With DFT (r2SCAN), we obtain for Au$_{2}$Ba$_{8}$PtZn [P2/m, #10] a states at Fermi level with spin-orbit coupling of 0.82 per eV per atom.

Calculations on AgPdSb$_{6}$ [C2/m, #12] with r2SCAN+rVV10 yield a states at Fermi level with spin-orbit coupling of 0.45 per eV per atom.

With r2SCAN+rVV10, we obtain for HfSeSi [P4/nmm, #129] a states at Fermi level with spin-orbit coupling of 0.09 per eV per atom.

With DFT (r2SCAN), we obtain for AuSn2P [R-3m] a states at Fermi level with spin-orbit coupling of 0.31 per eV per atom.

Calculations on Ac$_{3}$Ga$_{6}$O$_{14}$ [P321, #150] with DFT (r2SCAN) yield a states at Fermi level with spin-orbit coupling of 0.46 per eV per atom.

With DFT (r2SCAN), we obtain for Cu$_{4}$HfNi [F$\bar{4}$3m, #216] a states at Fermi level with spin-orbit coupling of 0.35 per eV per atom and a cohesive energy with spin-orbit coupling of 4.52 eV/atom.

With DFT (r2SCAN), we obtain for Ir$_{2}$La$_{2}$Zn [Immm, #71] a states at Fermi level with spin-orbit coupling of 0.69 per eV per atom and a cohesive energy with spin-orbit coupling of 5.10 eV/atom.

With DFT (r2SCAN), we obtain for AuTi$_{2}$V [P4$_{2}$/mmc, #131] a states at Fermi level with spin-orbit coupling of 0.71 per eV per atom.